Computed values

Task: estimate the r²SCAN+rVV10 result for Si₀.₅₃Zr₀.₂₁La₀.₁₄P₀.₁₂O₁.₉₉ glass (remark: a learned potential made the glass).
Answer: high-frequency relative permittivity (ε_∞) 2.87 and zero-frequency dielectric constant 9.46

Q: What does r²SCAN+rVV10 give for silicon aluminum boron oxynitride glass (Si₀.₆₅Al₀.₁₈B₀.₁₇O₀.₄₉₈N₀.₈₈₅) (remark: a learned potential made the glass)?
A: The high-frequency relative permittivity (ε_∞) is 3.51 and the zero-frequency dielectric constant is 7.42.

Q: What does r²SCAN+rVV10 give for amorphous Al51Si29Ca20 oxide (remark: a learned potential made the glass)?
A: The high-frequency relative permittivity (ε_∞) is 2.61 and the zero-frequency dielectric constant is 7.90.

Q: What does r²SCAN+rVV10 give for amorphous Hf94Nb6 oxide (remark: a learned potential made the glass)?
A: The high-frequency relative permittivity (ε_∞) is 4.55 and the zero-frequency dielectric constant is 20.3.

Task: estimate the r²SCAN+rVV10 result for germanium-selenium glass (10 at.% Ge and 90 at.% Se) (remark: a learned potential made the glass).
Answer: high-frequency relative permittivity (ε_∞) 6.83 and zero-frequency dielectric constant 8.64

Q: What does r²SCAN+rVV10 give for Si₀.₃₇B₀.₃₃Al₀.₃O₁.₆₉ glass (remark: a learned potential made the glass)?
A: The high-frequency relative permittivity (ε_∞) is 2.29 and the zero-frequency dielectric constant is 4.75.

Q: What does r²SCAN+rVV10 give for Al₀.₅₂Si₀.₃₅Hf₀.₁₃O₁.₇₄ glass (remark: a learned potential made the glass)?
A: The high-frequency relative permittivity (ε_∞) is 2.73 and the zero-frequency dielectric constant is 7.92.

Q: What does r²SCAN+rVV10 give for amorphous As15S85 (remark: a learned potential made the glass)?
A: The high-frequency relative permittivity (ε_∞) is 5.03 and the zero-frequency dielectric constant is 5.93.

Task: estimate the r²SCAN+rVV10 result for Zr₀.₇₂Si₀.₂₁Al₀.₀₇O₁.₉₆ glass (remark: a learned potential made the glass).
Answer: high-frequency relative permittivity (ε_∞) 4.09 and zero-frequency dielectric constant 17.8

Task: estimate the r²SCAN+rVV10 result for Ge₀.₄₂Se₀.₃S₀.₂₈ glass (remark: a learned potential made the glass).
Answer: high-frequency relative permittivity (ε_∞) 7.59 and zero-frequency dielectric constant 14.1

Q: What does r²SCAN+rVV10 give for Ta₀.₇₁Y₀.₂₉O₂.₂₁ glass (remark: a learned potential made the glass)?
A: The high-frequency relative permittivity (ε_∞) is 4.15 and the zero-frequency dielectric constant is 19.0.

Q: What does r²SCAN+rVV10 give for amorphous Hf55Si34Al11 oxide (remark: a learned potential made the glass)?
A: The high-frequency relative permittivity (ε_∞) is 3.37 and the zero-frequency dielectric constant is 11.5.